orthorhombic Ag2 Sc7 Te2 [Imm2, no. 44]
functional: DFT (r2SCAN)
DOS(EF) (with SOC): 0.76 per eV per atom

cubic Hf1 Mg1 Pt1 Rh1 [F-43m, no. 216]
functional: DFT (r2SCAN)
DOS(EF) (with SOC): 0.58 per eV per atom
cohesion energy calculated with SO coupling: 5.49 eV per atom

MoRh2Pt6 [P42/mnm]
functional: DFT (r2SCAN)
DOS(EF) (with SOC): 1.03 per eV per atom

tetragonal Al3 Ge1 Pt4 Y2 [P-4m2, no. 115]
functional: DFT (r2SCAN)
DOS(EF) (with SOC): 0.33 per eV per atom

tetragonal Bi1 Ga2 Y5 [I4/mcm, no. 140]
functional: DFT (r2SCAN)
DOS(EF) (with SOC): 0.71 per eV per atom

orthorhombic Ca2 Pt3 [Cmce, no. 64]
functional: DFT (r2SCAN)
DOS(EF) (with SOC): 0.27 per eV per atom
cohesion energy calculated with SO coupling: 4.88 eV per atom

Cu4Au5Zn4 [I4/m]
functional: DFT (r2SCAN)
DOS(EF) (with SOC): 0.26 per eV per atom

monoclinic Cs1 Na1 Re1 S4 [P21/m, no. 11]
functional: r2SCAN+rVV10
DOS(EF) (with SOC): 0.43 per eV per atom

HfCuIn [Cmcm]
functional: DFT (r2SCAN)
DOS(EF) (with SOC): 0.42 per eV per atom

monoclinic Ir1 La4 Pd2 [C2/m, no. 12]
functional: DFT (r2SCAN)
DOS(EF) (with SOC): 0.76 per eV per atom

orthorhombic Au2 Zn1 [Immm, no. 71]
functional: DFT (r2SCAN)
DOS(EF) (with SOC): 0.25 per eV per atom

orthorhombic Ni5 Pt6 W1 [Immm, no. 71]
functional: DFT (r2SCAN)
DOS(EF) (with SOC): 0.71 per eV per atom
cohesion energy calculated with SO coupling: 5.29 eV per atom

tetragonal In1 Ir1 Nb1 Rh1 [I-4m2, no. 119]
functional: DFT (r2SCAN)
DOS(EF) (with SOC): 0.34 per eV per atom

orthorhombic Mg1 P1 Pt2 [Pnma, no. 62]
functional: DFT (r2SCAN)
DOS(EF) (with SOC): 0.22 per eV per atom
cohesion energy calculated with SO coupling: 4.53 eV per atom

monoclinic Cr1 Hf2 Si2 [C2/m, no. 12]
functional: DFT (r2SCAN)
DOS(EF) (with SOC): 0.41 per eV per atom
cohesion energy calculated with SO coupling: 5.62 eV per atom

cubic Al2 C1 Mn1 Ta3 [Fd-3m, no. 227]
functional: DFT (r2SCAN)
DOS(EF) (with SOC): 0.31 per eV per atom
cohesion energy calculated with SO coupling: 6.35 eV per atom

rhombohedral Co1 Mn3 W2 [R-3m, no. 166]
functional: DFT (r2SCAN)
DOS(EF) (with SOC): 0.80 per eV per atom
cohesion energy calculated with SO coupling: 4.82 eV per atom

Sr2MgAu2 [Immm]
functional: DFT (r2SCAN)
DOS(EF) (with SOC): 0.44 per eV per atom

monoclinic Se4 Sn1 Ta1 [C2/m, no. 12]
functional: r2SCAN+rVV10
DOS(EF) (with SOC): 0.43 per eV per atom

orthorhombic In1 K2 Te2 [Cmc21, no. 36]
functional: r2SCAN+rVV10
DOS(EF) (with SOC): 0.11 per eV per atom

orthorhombic Ca3 Fe2 O8 Tl1 [Pmm2, no. 25]
functional: r2SCAN+U
DOS(EF) (with SOC): 0.10 per eV per atom

monoclinic Bi2 Co1 Ni2 S2 [C2/m, no. 12]
functional: DFT (r2SCAN)
DOS(EF) (with SOC): 0.40 per eV per atom

cubic ordered V2W0.5Mo0.5 [F-43m, no. 216]
functional: DFT (r2SCAN)
DOS(EF) (with SOC): 0.52 per eV per atom

Tl2NiI6 [C2/m]
functional: r2SCAN+U+rVV10
DOS(EF) (with SOC): 0.59 per eV per atom

hexagonal Al6 Pt1 Si2 [P-62m, no. 189]
functional: DFT (r2SCAN)
DOS(EF) (with SOC): 0.23 per eV per atom
cohesion energy calculated with SO coupling: 4.24 eV per atom

MgHfCuZn [F-43m]
functional: DFT (r2SCAN)
DOS(EF) (with SOC): 0.38 per eV per atom
cohesion energy calculated with SO coupling: 3.44 eV per atom

tetragonal As1 Pd5 Pt1 [P4/mmm, no. 123]
functional: DFT (r2SCAN)
DOS(EF) (with SOC): 0.61 per eV per atom

orthorhombic Au5 In1 Pd6 [Cmmm, no. 65]
functional: DFT (r2SCAN)
DOS(EF) (with SOC): 0.30 per eV per atom

rhombohedral Au1 N4 Sr8 [R-3m, no. 166]
functional: r2SCAN+rVV10
DOS(EF) (with SOC): 0.25 per eV per atom

cubic Au1 Pt1 Zn1 Zr1 [F-43m, no. 216]
functional: DFT (r2SCAN)
DOS(EF) (with SOC): 0.51 per eV per atom

orthorhombic Hf1 Li1 Np1 S4 [Imma, no. 74]
functional: DFT (r2SCAN)
DOS(EF) (with SOC): 0.07 per eV per atom

orthorhombic Pt2 Si3 Y3 [Cmcm, no. 63]
functional: DFT (r2SCAN)
DOS(EF) (with SOC): 0.26 per eV per atom
cohesion energy calculated with SO coupling: 5.75 eV per atom